| formula | space group | system | lab value | theory | remark | result |
|---|---|---|---|---|---|---|
| monoclinic Li2MgThTe4 | P2/m, no. 10 | - | - | HSE | - | minimum optical phonon frequency ω_min at the Γ point (imaginary modes negative) 44.29 cm⁻¹ |
| monoclinic barium pernitride | C2/c, no. 15 | - | - | PET-OMat-S (machine-learned potential) | - | minimum optical phonon frequency ω_min at the Γ point (imaginary modes negative) 77.06 cm⁻¹ |
| Co6Cu3AlIn2 | C2/m | - | - | r²SCAN | doubtful | minimum optical phonon frequency ω_min at the Γ point (imaginary modes negative) 70.66 cm⁻¹ |
| tetragonal AgInSiTe4 | I-4, no. 82 | - | - | GGA-PBEsol | - | minimum optical phonon frequency ω_min at the Γ point (imaginary modes negative) 43.18 cm⁻¹ |
| Tl2BaSn2Te4 | C2/m | +3% uniaxial strain along [010] | - | r²SCAN | - | minimum optical phonon frequency ω_min at the Γ point (imaginary modes negative) 15.30 cm⁻¹ |
| tetragonal ordered Si0.1Ge0.9 | I-4m2, no. 119 | - | - | HSE | - | minimum optical phonon frequency ω_min at the Γ point (imaginary modes negative) 67.38 cm⁻¹ |
| tetragonal WPtCu | P4/nmm, no. 129 | (110) biaxial strain, ε = +2% | - | r²SCAN | - | minimum optical phonon frequency ω_min at the Γ point (imaginary modes negative) 49.03 cm⁻¹ |
| orthorhombic CoTaMo4 | Cmmm, no. 65 | - | - | EAM (force field) | - | minimum optical phonon frequency ω_min at the Γ point (imaginary modes negative) 111.8 cm⁻¹ |
| SiC | P42/mnm | -2% uniaxial strain along [100] | SiC (6H, P63mc): thermal conductivity = 490 W/(m K) (293 K, doping 1e17 cm-3); unstrained SiC (4H, P63mc): thermal conductivity = 345 W/(m K) (single crystal, along c, 300 K, semi-insulating); unstrained SiC (α, P63mc): thermal conductivity = 490 W/(m K) (in the basal plane) | r²SCAN | - | minimum optical phonon frequency ω_min at the Γ point (imaginary modes negative) 151.9 cm⁻¹; orientation-averaged phonon thermal conductivity at 300 K 435.7 W/(m·K); lattice thermal conductivity κ_⊥ (normal to c) at 300 K 372.0 W/(m·K); κ_L along the c axis at 300 K 563.1 W/(m·K); isotopically pure lattice thermal conductivity κ_pure at 300 K, averaged over x, y and z 477.1 W/(m·K) |
| monoclinic PSI | C2/m, no. 12 | - | - | rVV10 | - | minimum optical phonon frequency ω_min at the Γ point (imaginary modes negative) -163.0 cm⁻¹ |
| rhombohedral Cd3Hg2SeTe4 | R3m, no. 160 | (10-10) biaxial strain, ε = -2.4% | - | Stillinger-Weber (force field) | - | minimum optical phonon frequency ω_min at the Γ point (imaginary modes negative) 25.71 cm⁻¹ |
| monoclinic BaAs3 | C2/m, no. 12 | - | - | PET-OMAD-S (machine-learned potential) | - | minimum optical phonon frequency ω_min at the Γ point (imaginary modes negative) 39.42 cm⁻¹ |
| rhombohedral Pb4GeSe3Te2 | R3m, no. 160 | constrained to the Pb4SnSe3Te2 lattice | - | PET-OMat-S (machine-learned potential) | - | minimum optical phonon frequency ω_min at the Γ point (imaginary modes negative) -68.73 cm⁻¹ |
| cubic RuRh2In | Fm-3m, no. 225 | - | - | HSE | - | minimum optical phonon frequency ω_min at the Γ point (imaginary modes negative) 157.9 cm⁻¹ |
| YPd6Sb | P4/mmm | - | - | GGA-PBEsol | - | minimum optical phonon frequency ω_min at the Γ point (imaginary modes negative) 66.36 cm⁻¹; phonon contribution to the basal-plane electrical resistivity at 300 K 31.79 μΩ·cm; phonon-limited resistivity along the c axis at 300 K 42.25 μΩ·cm; electron-phonon coupling strength λ 0.298; mean free path l_e of conduction electrons at 300 K 7.712 nm |
| L12 Fe3Ga | - | ε_biax = +2% in the (001) plane, all other strains zero | - | HSE03 | - | minimum optical phonon frequency ω_min at the Γ point (imaginary modes negative) 174.6 cm⁻¹ |